{"compound": "orthorhombic BaMg₂S₃", "space_group": "Immm", "method": "DFT-r2SCAN", "rms displacement along one axis at 0 K (Ba) [Å]": 0.042, "rms displacement along one axis at 0 K (Mg) [Å]": 0.058, "rms displacement along one axis at 0 K (S) [Å]": 0.054}
{"compound": "tetragonal TaFe₂Rh", "space_group": "P4/mmm", "method": "DFT-r2SCAN", "density [g/cm³]": 12.01, "energy above competing phases [meV/atom]": 20, "cohesive energy [eV/atom]": 5.93, "states at Fermi level [per eV per atom]": 0.68}
{"compound": "tetragonal Hf₄ZrPd", "space_group": "P4/mmm", "method": "DFT-r2SCAN", "resistivity times mean free path along worst axis [×10⁻¹⁶ Ω m²]": 28.2}
{"compound": "β-quartz SiO₂", "system": "neutral O monovacancy, in the oxygen-rich limit", "method": "DFT-r2SCAN", "formation energy [eV]": 5.81}